First-principles data

| crystal | symmetry | method | result |
|---|---|---|---|
| Ag2AlCl6 | C2/c | r2SCAN+rVV10 | energy above hull 12 meV/atom; cohesive energy 3.16 eV/atom; states at Fermi level 0.34 per eV per atom; unenhanced Sommerfeld coefficient 7.11 mJ/(mol K²); density 3.53 g/cm³ |
| CoRu₂Sc₃Sn₃ | P6̄2m | r²SCAN | energy above hull 70 meV/atom; cohesive energy 4.88 eV/atom; states at Fermi level 0.60 per eV per atom; unenhanced Sommerfeld coefficient 12.60 mJ/(mol K²); density 7.67 g/cm³; formation energy with spin-orbit coupling -0.526 eV/atom |
| C₄OZr₅ | R3̄m | r2SCAN, harmonic | vibrational entropy at 298 K by r2SCAN 191 J/(mol K); highest phonon at Γ without the LO shift by r2SCAN 641 cm⁻¹; most imaginary phonon (negative, or 0 if there is none) by r2SCAN 0 cm⁻¹; lowest optical phonon at Γ (negative if imaginary) by r2SCAN 87 cm⁻¹; mean phonon frequency by r2SCAN 341 cm⁻¹; zero-point energy by r2SCAN 63.4 meV per atom |
| CaAu6 | C2/c | r²SCAN | energy above hull 0.0 meV/atom; cohesive energy 3.62 eV/atom; states at Fermi level 0.30 per eV per atom; unenhanced Sommerfeld coefficient 4.90 mJ/(mol K²); density 14.9 g/cm³; formation energy with spin-orbit coupling -0.389 eV/atom |